crystal & space group & method & result \\
\hline
La2S2Te & P-3m1 & r2SCANh & cell volume (5 atoms) 152.1 Å³ \\
V$_{2}$Ni$_{3}$ & No. 139 & PBEsol & cell volume (Z = 2) 111.9 Å³; volume per atom 11.19 Å³ \\